Calculations on zinc-blende BP (-2.4% biaxial strain in the (111) plane) with PBEsol on HSE06 bands with spin–orbit coupling yield a mean mobility of electrons over crystal directions at 300 K of 745.0 cm² V⁻¹ s⁻¹, an electron mobility (strain-plane average, 300 K) of 613.8 cm² V⁻¹ s⁻¹, a cross-plane electron mobility (normal to the strained plane, 300 K) of 1007 cm² V⁻¹ s⁻¹, a p-type carrier mobility at 300 K (orientational average) of 1747 cm² V⁻¹ s⁻¹, a hole mobility at 300 K averaged over directions in the strained plane of 2210 cm² V⁻¹ s⁻¹ and a hole drift mobility perpendicular to the plane of strain (T = 300 K) of 821.0 cm² V⁻¹ s⁻¹. Measurements on unstrained BP (sphalerite, low-temperature, F-43m) find a hole mobility of 70 cm²/(V s) (298 K). Measurements on unstrained BP (zincblende, F-43m) find an electron mobility of 120 cm²/(V s) (300 K, drift mobility).

With PBEsol on HSE06 bands with spin–orbit coupling, we obtain for zinc-blende BeS [F-43m] (-1% biaxial strain in the (111) plane) a mean mobility of electrons over crystal directions at 300 K of 566.2 cm² V⁻¹ s⁻¹, an electron mobility (strain-plane average, 300 K) of 560.9 cm² V⁻¹ s⁻¹, a cross-plane electron mobility (normal to the strained plane, 300 K) of 576.8 cm² V⁻¹ s⁻¹, a p-type carrier mobility at 300 K (orientational average) of 176.2 cm² V⁻¹ s⁻¹, a hole mobility at 300 K averaged over directions in the strained plane of 221.5 cm² V⁻¹ s⁻¹ and a hole drift mobility perpendicular to the plane of strain (T = 300 K) of 85.52 cm² V⁻¹ s⁻¹.

With PBEsol on HSE06 bands with spin–orbit coupling, we obtain for BiLiS₂ [R3̄m, No. 166] (-1.5% biaxial strain in the (0001) plane) a mean mobility of electrons over crystal directions at 300 K of 72.75 cm² V⁻¹ s⁻¹, an electron mobility (strain-plane average, 300 K) of 96.47 cm² V⁻¹ s⁻¹, a cross-plane electron mobility (normal to the strained plane, 300 K) of 25.30 cm² V⁻¹ s⁻¹, a p-type carrier mobility at 300 K (orientational average) of 27.09 cm² V⁻¹ s⁻¹, a hole mobility at 300 K averaged over directions in the strained plane of 20.06 cm² V⁻¹ s⁻¹ and a hole drift mobility perpendicular to the plane of strain (T = 300 K) of 41.14 cm² V⁻¹ s⁻¹.

Calculations on AlCdPS [R3m, No. 160] with PBEsol on HSE06 bands with spin–orbit coupling yield a mean mobility of electrons over crystal directions at 300 K of 586.0 cm² V⁻¹ s⁻¹, a 300 K electron mobility parallel to the basal plane of 516.7 cm² V⁻¹ s⁻¹, a c-axis electron mobility at 300 K of 724.5 cm² V⁻¹ s⁻¹, a p-type carrier mobility at 300 K (orientational average) of 60.76 cm² V⁻¹ s⁻¹, a μh in the basal plane at 300 K of 75.71 cm² V⁻¹ s⁻¹ and a c-axis μp at 300 K of 30.86 cm² V⁻¹ s⁻¹.

With PBEsol on HSE06 bands with spin–orbit coupling, we obtain for SnGe2Si5 [P-42m] (remark: doubtful) a mean mobility of electrons over crystal directions at 300 K of 3589 cm² V⁻¹ s⁻¹, a 300 K electron mobility parallel to the basal plane of 4199 cm² V⁻¹ s⁻¹, a c-axis electron mobility at 300 K of 2369 cm² V⁻¹ s⁻¹, a longitudinal electron mobility (parallel to stress, 300 K) of 2369 cm² V⁻¹ s⁻¹ and an electron mobility μe at 300 K averaged over directions normal to the stress axis of 4199 cm² V⁻¹ s⁻¹.

With PBEsol on HSE06 bands with spin–orbit coupling, we obtain for ordered SrS₀.₇₅Se₀.₂₅ [Pm3̄m, No. 221] a mean mobility of electrons over crystal directions at 300 K of 48.90 cm² V⁻¹ s⁻¹.

With PBEsol on HSE06 bands with spin–orbit coupling, we obtain for ordered Sn₀.₅Ge₀.₂₅Si₀.₂₅ [P4̄m2, No. 115] (-1.5% biaxial strain in the (001) plane) a mean mobility of electrons over crystal directions at 300 K of 12560 cm² V⁻¹ s⁻¹, an electron mobility (strain-plane average, 300 K) of 11620 cm² V⁻¹ s⁻¹, a cross-plane electron mobility (normal to the strained plane, 300 K) of 14440 cm² V⁻¹ s⁻¹, a p-type carrier mobility at 300 K (orientational average) of 4734 cm² V⁻¹ s⁻¹, a hole mobility at 300 K averaged over directions in the strained plane of 5516 cm² V⁻¹ s⁻¹ and a hole drift mobility perpendicular to the plane of strain (T = 300 K) of 3169 cm² V⁻¹ s⁻¹.